{"compound": "monoclinic Mg2PbZnTe4", "space_group": "Pm", "method": "TPSSh", "theoretical smallest direct gap [eV]": 2.076, "median energy of the optical transitions [eV]": 4.676}
{"compound": "triclinic V9Se8", "space_group": "P1", "method": "DFT (PBEsol)", "lattice constant a [Å]": 6.616, "lattice constant b [Å]": 6.645, "lattice constant c [Å]": 6.662, "density [g/cm³]": 6.592, "mean distance to the nearest neighbour [Å]": 2.451, "mean distance from Se to its 5 nearest neighbours [Å]": 2.488}
{"compound": "minyulite (KAl2(PO4)2F·4H2O)", "method": "r²SCAN+rVV10", "field gradient Vzz (K) [×10²¹ V/m²]": -2.77, "field gradient's asymmetry (K)": 0.98, "quadrupole coupling size (K) [MHz]": 4.04, "highest NQR line (K) [MHz]": 2.32, "field gradient Vzz (Al) [×10²¹ V/m²]": 0.53, "field gradient's asymmetry (Al)": 0.61}
{"compound": "(110)-oriented Ti3P-type Nb3Si surface", "system": "terminated by Nb over Nb, Nb and Si", "method": "r2SCAN meta-GGA", "tensile surface stress averaged over directions [N/m]": 0.5}
{"compound": "rhombohedral Na3Sn2ClF6", "space_group": "R-3c", "method": "RPBE", "volume [Å³ per atom]": 20.6}
{"compound": "monoclinic LiCaGaP2", "space_group": "C2/m", "method": "r2SCAN meta-GGA", "electrons per atom (filled shells, Ga 4s)": 1.0, "band centre from the valence band top (filled shells, Ga 4s) [eV]": -7.47, "electrons per atom (filled shells, Ga 4p)": 2.0, "electrons per atom (filled shells, P 3p)": 4.4, "band centre from the valence band top (filled shells, P 3p) [eV]": -2.24}
{"compound": "Al3PAs2", "space_group": "I-4m2", "system": "+0.8% biaxial strain in the (110) plane", "method": "DFT (PBEsol)", "theoretical smallest direct gap [eV]": 1.692}
{"compound": "rhombohedral Na4CrTi3S8", "space_group": "R3m", "method": "r2SCAN meta-GGA", "formation energy [eV per atom]": -1.50}
{"compound": "trigonal Cs2LiFeH6", "space_group": "P-3m1", "method": "r²SCAN shifted to the HSE06 gap", "refractive index at 589 nm (across c)": 1.74, "refractive index at 589 nm (along c)": 1.75}
{"compound": "rhombohedral MgSeO3·6H2O", "space_group": "R3", "method": "r²SCAN + SOC", "valence spin splitting [meV]": 1, "conduction spin splitting [meV]": 110}
{"compound": "ScInS2", "space_group": "P63/mmc", "method": "r²SCAN shifted to the HSE06 gap", "theoretical onset above band gap [eV]": 1.60, "onset of direct absorption at 10 per μm [eV]": 2.68, "direct absorption at 589 nm [per μm]": 0.00, "efficiency of an ideal solar cell 0.5 μm thick by direct absorption [%]": 3.4}
{"compound": "monoclinic ScInF4", "space_group": "C2/c", "system": "F vacancy defect, 8f site at (0.11, 0.1, 0.94)", "method": "r²SCAN with HSE06 band edges", "remark": "further charges may be stable", "zero phonon line (hole capture at charge 0) [eV]": 2.01, "relaxation energy (hole capture at charge 0) [eV]": 1.05, "mean phonon energy (hole capture at charge 0) [meV]": 29, "classical barrier to nonradiative capture (hole capture at charge 0) [eV]": 0.22, "emission peak if radiative (hole capture at charge 0) [eV]": 0.96, "emission width at 300 K (hole capture at charge 0) [eV]": 0.58}
{"compound": "SrF2 (111)/GaAs (111)B, coincidence cell 2", "method": "r²SCAN+rVV10", "work of separation [J/m²]": 0.420, "shortest distance across [Å]": 1.93, "interface dipole [eV]": -0.689}
{"compound": "hexagonal CaNb2CN2", "space_group": "P63/mmc", "method": "linear response in PBEsol", "electron-phonon coupling λ": 0.55}
{"compound": "trigonal Ba6N3ClF2", "space_group": "P-3m1", "method": "r²SCAN+rVV10", "energy above hull [meV/atom]": 2, "cohesive energy [eV/atom]": 4.47, "density [g/cm³]": 5.41}
{"compound": "tetragonal Mg2Ir5B2As", "space_group": "P4/mbm", "system": "electron carriers", "method": "r²SCAN + SOC", "remark": "The undoped crystal's own electrons and holes change the coefficient by 10 μV/K or more up to 10²¹ per cm³ at 300 K, up to 10²¹ at 600 K and up to 10²¹ at 900 K, and the second set's often at heavier doping and lower temperature too. Those values hang on the overlap, and on giving electrons and holes the same relaxation time. r2SCAN can close a real gap", "Seebeck coefficient at 300 K (doping 1e+18 per cm³) [μV/K]": -3, "Seebeck coefficient at 300 K (doping 1e+19 per cm³) [μV/K]": -3, "Seebeck coefficient at 300 K (doping 1e+20 per cm³) [μV/K]": -3, "Seebeck coefficient at 300 K (doping 1e+21 per cm³) [μV/K]": -3}